Computed values

According to r2SCAN, tetragonal P2O2Se in I4/mmm, No. 139 has a lowest zone-center optical phonon frequency (negative if imaginary) of -454.4 cm-1.

At the r2SCAN with HSE06's shift level, amorphous Al88Zr12 oxide (remark: a learned potential made the glass) shows a theoretical optical band gap Eg from the Tauc plot of 5.611 eV and a n(633 nm) of 1.761.

At the r2SCAN+rVV10 with HSE06 band edges level, Tb vacancy in BaTb2S4 in Pnma (site 4c at 0.07 0.25 0.39, in the growth that favours it most) (remark: further charges may be stable) shows a formation energy with the Fermi level at midgap of 2.58 eV.

At the r2SCAN level, cubic rhodium iridium sulfide (Rh5IrS8) in F-43m, No. 216 shows a closest Ir–S contact distance of 2.25 Å and a closest Rh–S contact distance of 2.26 Å.

At the r2SCAN level, orthorhombic hafnium molybdenum silicide (HfMoSi) in Pnma, No. 62 shows a formation enthalpy of -0.74 eV/atom.

At the r2SCAN+rVV10 level, UOBr3 in C2/m shows a mh* along b of 4.9 m0.

According to HSE06, C13H9NO3 in P-1 has a theoretical energy gap of 3.22 eV.

According to r2SCAN, cubic MnFe3Co4 intermetallic in Im-3m, No. 229 has a modulus of rigidity of 125 GPa, a Young's modulus of 311 GPa, a Poisson ratio (ν) of 0.25, a ρ of 8.27 g/cc, an incompressibility K of 203 GPa and a universal elastic anisotropy (AU) of 0.32.

At the r2SCAN level, monoclinic Fe3Ni8 intermetallic in C2/m, No. 12 shows a cell volume per atom of 10.9 Å³ per atom.

At the r2SCAN level, rhombohedral Na4Hf2Ge3O12 in R-3c, No. 167 shows a me* (∥ ab) of 0.45 m0 and an electron effective mass me* along the c direction of 0.50 m0.

At the r2SCAN level, monoclinic potassium cadmium oxide (K2Cd2O3) in P21/c, No. 14 shows a cv at 298 K of 0.444 J g⁻¹ K⁻¹.

According to rev-vdW-DF2, tetragonal Eu2ZnGe2OS6 in P-421m, No. 113 has a spin moment at the Eu site of 6.69 μB.

At the r2SCAN level, the (010) surface plane of orthorhombic KBaHg6 intermetallic in Amm2, No. 38 shows a specific surface energy of 0.37 J m-2.

At the r2SCAN+U level, monoclinic lead plutonium oxide (Pb2Pu2O7) in Cm, No. 8 shows an E_above_hull of 142 meV/atom and a ρ of 9.35 g/cc.

According to r2SCAN, orthorhombic YNiGa2Al2 intermetallic in Cmcm, No. 63 has a second-order elastic constant C11 of 185 GPa, a second-order elastic constant C12 of 39.1 GPa, a second-order elastic constant C13 of 72.5 GPa, a second-order elastic constant C22 of 187 GPa, a second-order elastic constant C23 of 63.5 GPa and a second-order elastic constant C33 of 145 GPa.

At the r2SCAN+rVV10 level, sodium fluoride (110) (rock salt type) covered by aluminum(111) (remark: this method failed a lab check: a work of adhesion's change between two substrates) shows a work of interfacial separation per unit area of 0.630 J m-2, an effective work of adhesion min(W_sep, 2γ_metal) of 0.634 J m-2 and an angle of contact of 113 degrees.

According to r2SCAN, Ca2CuGa7 in P4mm has an ε1 at 633 nm of -0.13 and an imaginary part of the dielectric function at 633 nm of 34.

According to r2SCAN+rVV10, Fm-3m Xe(110) on C2/m SrBi2O4(100) has an interface separation energy of 0.156 J m-2, a minimum interfacial distance of 3.69 Å and an interface dipole barrier of -0.0336 eV.

According to r2SCAN+rVV10, In2SBr in C2/m has an E_above_hull of 47 meV/atom, a cohesive energy (E_coh) of 3.14 eV/atom and a ρ of 4.82 g/cc.

According to r2SCAN+rVV10, potassium tantalate (110) (cubic perovskite type) covered by calcium(111) (remark: this method failed its lab check) has a work of interfacial separation per unit area of 1.67 J m-2, an effective work of adhesion min(W_sep, 2γ_metal) of 1.12 J m-2 and an angle of contact of 0 degrees.

According to r2SCAN, tetragonal ScNiBN in P4/nmm, No. 129 has an average interband contribution to Im(ε) in the 800–2500 nm range of 10.

At the r2SCAN with HSE06 band edges level, an As-on-Ho antisite defect in xenotime-type HoAsO4 (remark: further charges may be stable; 4f levels left out) shows a charge-state transition level (+2/+1) referenced to the VBM of 0.73 eV, a charge-state transition level (+2/+1) under the CBM of 5.35 eV, a charge-state transition level (+1/0) referenced to the VBM of 1.11 eV and a charge-state transition level (+1/0) under the CBM of 4.96 eV.

According to r2SCAN, Ba2La4CuPtO10 in Cmmm has a B0 of 124 GPa.

At the r2SCAN level, orthorhombic Ba4InSbO8 in Cmmm, No. 65 shows a modulus of rigidity of 51.7 GPa, a Young's modulus of 133 GPa, a Poisson ratio (ν) of 0.29, a ρ of 6.54 g/cc, an incompressibility K of 105 GPa and a universal elastic anisotropy (AU) of 0.16.

At the HSE06 level, a thin film exposing the (110) face of ScRu2Bi intermetallic (about 9 Å thick, with Os for the outermost Ru) shows a theoretical energy gap of 0.00 eV.

According to r2SCAN, half-Heusler MgNiBi in F-43m, No. 216 has a modulus of rigidity of 39.3 GPa, a Young's modulus of 101 GPa, a Poisson ratio (ν) of 0.28, a ρ of 8.14 g/cc, an incompressibility K of 78.0 GPa and a universal elastic anisotropy (AU) of 0.01.

According to r2SCAN, Ca9Fe2N8 in C2/m has a ratio of bulk modulus to shear modulus of 1.60, a compressional wave velocity of 5.94 km s⁻¹, a transverse wave speed cT of 3.47 km s⁻¹, a vm of 3.84 km s⁻¹, a T_Debye of 444 K and a minimum lattice thermal conductivity κ_min of 1.1 W/mK.

According to PBEsol, BSiAsN4 in R3 has an elastic tensor component C13 of 103.3 GPa, an elastic tensor component C33 of 306.7 GPa, an elastic tensor component C44 of 22.56 GPa and a Poisson's ratio νH in the Hill approximation of 0.344.

According to r2SCAN, Zr6CoPd in I4/mmm has an unscreened Drude plasma frequency ħω_p of 3.51 eV, a smallest principal Drude plasma energy ħω_p of 3.17 eV, an energy of the lowest-lying plasmon of 15.87 eV, a localized surface plasmon resonance quality factor −ε1/ε2 at 633 nm of 0.36, a solar absorptance of an opaque sample of 36 % and a visible transmittance T_vis at a film thickness of 10 nm of 22 %.

At the r2SCAN level, tetragonal Ni5GeSb in P4/mmm, No. 123 shows an ε1 at 633 nm of -3.8 and an imaginary part of the dielectric function at 633 nm of 18.

At the r2SCAN+rVV10 level, NdMg2(111) deposited on aluminum(111) shows an interface separation energy of 2.05 J m-2, a minimum interfacial distance of 2.80 Å and a contact potential of -0.83 eV.

At the HSE06+BSE level, trigonal ordered Sc0.5Al0.5N in P3m1, No. 156 (+2% biaxial strain in the (11-20) plane) shows a binding energy Eb of the lowest-energy direct exciton of 0.313 eV, an E_opt (first bright exciton) of 3.959 eV and a 589 nm refractive index with excitonic contributions included of 2.546.